Computed values

a learned potential, on a structure that the potential relaxed and DFT didn't run on cubic Sc7As8 (Fm-3m, #225) finished: volume by a learned potential, on a structure that it relaxed and DFT didn't = 21.15 Å³ per atom, formation energy by a learned potential, on a structure that it relaxed and DFT didn't = -1.228 eV per atom, energy above rivals by a learned potential, on a structure that it relaxed and DFT didn't = 197 meV per atom
a learned potential, on a structure that the potential relaxed and DFT didn't run on Be2NbBN4 (Pc) finished: volume by a learned potential, on a structure that it relaxed and DFT didn't = 8.43 Å³ per atom, formation energy by a learned potential, on a structure that it relaxed and DFT didn't = -0.949 eV per atom, energy above rivals by a learned potential, on a structure that it relaxed and DFT didn't = 225 meV per atom
a learned potential, on a structure that the potential relaxed and DFT didn't run on hexagonal Ir3Tc2Li (P-6m2, #187) finished: volume by a learned potential, on a structure that it relaxed and DFT didn't = 13.85 Å³ per atom, formation energy by a learned potential, on a structure that it relaxed and DFT didn't = -0.145 eV per atom, energy above rivals by a learned potential, on a structure that it relaxed and DFT didn't = 121 meV per atom
a learned potential, on a structure that the potential relaxed and DFT didn't run on rhombohedral Co3Tl2O8 (R-3m, #166) finished: volume by a learned potential, on a structure that it relaxed and DFT didn't = 11.05 Å³ per atom, formation energy by a learned potential, on a structure that it relaxed and DFT didn't = -1.058 eV per atom, energy above rivals by a learned potential, on a structure that it relaxed and DFT didn't = 26 meV per atom
a learned potential, on a structure that the potential relaxed and DFT didn't run on monoclinic Hf2SeS2 (C2/c, #15) finished: volume by a learned potential, on a structure that it relaxed and DFT didn't = 21.17 Å³ per atom, formation energy by a learned potential, on a structure that it relaxed and DFT didn't = -1.580 eV per atom, energy above rivals by a learned potential, on a structure that it relaxed and DFT didn't = 132 meV per atom
a learned potential, on a structure that the potential relaxed and DFT didn't run on rhombohedral Sc7P9 (R3m, #160) finished: volume by a learned potential, on a structure that it relaxed and DFT didn't = 18.44 Å³ per atom, formation energy by a learned potential, on a structure that it relaxed and DFT didn't = -1.317 eV per atom, energy above rivals by a learned potential, on a structure that it relaxed and DFT didn't = 114 meV per atom
a learned potential, on a structure that the potential relaxed and DFT didn't run on trigonal GaCo2Li2Ge (P3m1, #156) finished: volume by a learned potential, on a structure that it relaxed and DFT didn't = 11.98 Å³ per atom, formation energy by a learned potential, on a structure that it relaxed and DFT didn't = -0.219 eV per atom, energy above rivals by a learned potential, on a structure that it relaxed and DFT didn't = 89 meV per atom
a learned potential, on a structure that the potential relaxed and DFT didn't run on monoclinic Cu3O4 (P21/c, #14) finished: volume by a learned potential, on a structure that it relaxed and DFT didn't = 10.99 Å³ per atom, formation energy by a learned potential, on a structure that it relaxed and DFT didn't = -0.536 eV per atom, energy above rivals by a learned potential, on a structure that it relaxed and DFT didn't = 127 meV per atom
a learned potential, on a structure that the potential relaxed and DFT didn't run on orthorhombic Na2HPO4 (Pmn21, #31) finished: volume by a learned potential, on a structure that it relaxed and DFT didn't = 12.88 Å³ per atom, formation energy by a learned potential, on a structure that it relaxed and DFT didn't = -2.255 eV per atom, energy above rivals by a learned potential, on a structure that it relaxed and DFT didn't = 24 meV per atom; vs measured: Na2HPO4 (P21/m): formation enthalpy = -1748.1 kJ/mol, or -2.2647 eV/atom (298 K)
a learned potential, on a structure that the potential relaxed and DFT didn't run on triclinic Al2MnBeO6 (P-1, #2) finished: volume by a learned potential, on a structure that it relaxed and DFT didn't = 8.44 Å³ per atom, formation energy by a learned potential, on a structure that it relaxed and DFT didn't = -2.889 eV per atom, energy above rivals by a learned potential, on a structure that it relaxed and DFT didn't = 49 meV per atom
a learned potential, on a structure that the potential relaxed and DFT didn't run on tetragonal NbSnTe (P4/nmm, #129) finished: volume by a learned potential, on a structure that it relaxed and DFT didn't = 21.99 Å³ per atom, formation energy by a learned potential, on a structure that it relaxed and DFT didn't = -0.213 eV per atom, energy above rivals by a learned potential, on a structure that it relaxed and DFT didn't = 192 meV per atom
a learned potential, on a structure that the potential relaxed and DFT didn't run on Li4NbBN4 (R-3m) finished: volume by a learned potential, on a structure that it relaxed and DFT didn't = 9.94 Å³ per atom, formation energy by a learned potential, on a structure that it relaxed and DFT didn't = -0.757 eV per atom, energy above rivals by a learned potential, on a structure that it relaxed and DFT didn't = 215 meV per atom